According to r2SCAN, GdMg8Ru (P4/mmm) has a conventional cell volume of 440.8 Å³, a number of atoms in the cell of 20 and a volume per atom of 22.04 Å³. According to r2SCAN, Ta3V (P2/m) has a conventional cell volume of 67.90 Å³ and a number of formula units Z of 1. According to LDA, xenon (Im-3m) has a conventional cell volume of 100.9 Å³ and a number of atoms in the cell of 2. At the PBEsol level, Hf2AgCu (P4mm) shows a conventional cell volume of 70.40 Å³, a number of atoms in the cell of 4 and a volume per atom of 17.60 Å³. At the HSE12s level, Hf4Zr2GaBi2 (Amm2) shows a conventional cell volume (Z = 2) of 400.2 Å³. At the r²SCAN+rVV10 level, GeBi2Te4 (C2/m) shows a conventional cell volume (14 atoms) of 456.9 Å³ and a volume per atom of 32.63 Å³. At the EAM (force field) level, Ta3AgAu (Cm) (remark: doubtful: it relaxed to a cell whose proportions differ from the given one's by over 8%) shows a conventional cell volume of 546.9 Å³ and a number of formula units Z of 6. At the r²SCANh level, MgZn2N2 (P-3m1) shows a conventional cell volume of 54.00 Å³ and a number of formula units Z of 1. According to PET-OMAD-S (machine-learned potential), LiGaSe2 (I-42d) has a conventional cell volume of 368.1 Å³ and a number of atoms in the cell of 16. At the r2SCAN level, Sc2TaB6 (P6/mmm) shows a conventional cell volume (9 atoms) of 85.95 Å³ and a volume per atom of 9.550 Å³. At the PBEsol level, tantalum heminitride (P-31m) shows a conventional cell volume of 117.9 Å³ and a number of formula units Z of 3. According to r²SCAN+rVV10, ordered Hg0.5Cd0.5O (C2/m) has a conventional cell volume of 120.3 Å³ and a number of atoms in the cell of 8.